Computed values

When OsLaPO (space group P4/nmm, #129) is calculated with PET-MAD, quasi-harmonic to first order, at constant pressure (on a structure that the potential relaxed and DFT didn't), the MLIP-predicted specific heat at constant pressure at 300 K is 88.0 J/(mol K). We ran a learned potential, quasi-harmonic to first order, at constant pressure, on a structure that the potential relaxed and DFT didn't on Ir3Zr5B (space group P6_3/mcm, #193) and found that its MLIP-predicted specific heat at constant pressure at 300 K is 210.6 J/(mol K). We ran a learned potential, quasi-harmonic to first order, at constant pressure, on a structure that the potential relaxed and DFT didn't on ilmenite MnCoO3 and found that its MLIP-predicted specific heat at constant pressure at 300 K is 93.0 J/(mol K). We ran a learned potential, quasi-harmonic to first order, at constant pressure, on a structure that the potential relaxed and DFT didn't on LuB2C2 (space group P4/mbm, #127) and found that its MLIP-predicted specific heat at constant pressure at 300 K is 71.5 J/(mol K). We ran a learned potential, quasi-harmonic to first order, at constant pressure, on a structure that the potential relaxed and DFT didn't on Co4GdB4 (space group P4_2/n, #86) and found that its MLIP-predicted specific heat at constant pressure at 300 K is 171.9 J/(mol K). When Ni2Fe3B4 (space group Immm, #71) is calculated with a learned potential, quasi-harmonic to first order, at constant pressure, on a structure that the potential relaxed and DFT didn't, the MLIP-predicted specific heat at constant pressure at 300 K is 171.9 J/(mol K). When LiPdSn (space group Cmcm) is calculated with a learned potential, quasi-harmonic to first order, at constant pressure, on a structure that the potential relaxed and DFT didn't, the MLIP-predicted specific heat at constant pressure at 300 K is 70.8 J/(mol K). We ran a learned potential, quasi-harmonic to first order, at constant pressure, on a structure that the potential relaxed and DFT didn't on CeCr2B6 (space group Immm) and found that its MLIP-predicted specific heat at constant pressure at 300 K is 144.9 J/(mol K). We ran a learned potential, quasi-harmonic to first order, at constant pressure, on a structure that the potential relaxed and DFT didn't on Ga7Zn2Pd4Li5 (space group P-3m1, #164) and found that its MLIP-predicted specific heat at constant pressure at 300 K is 428 J/(mol K). When hexagonal InMnO3 (space group P6_3cm, #185) is calculated with a learned potential, quasi-harmonic to first order, at constant pressure, on a structure that the potential relaxed and DFT didn't, the MLIP-predicted specific heat at constant pressure at 300 K is 97.5 J/(mol K). When Tb3HgTl2 (space group P4/mmm) is calculated with a learned potential, quasi-harmonic to first order, at constant pressure, on a structure that the potential relaxed and DFT didn't, the MLIP-predicted specific heat at constant pressure at 300 K is 151.2 J/(mol K). When Au3Ba2Ge5 (space group P-4m2, #115) is calculated with a learned potential, quasi-harmonic to first order, at constant pressure, on a structure that the potential relaxed and DFT didn't, the MLIP-predicted specific heat at constant pressure at 300 K is 249 J/(mol K).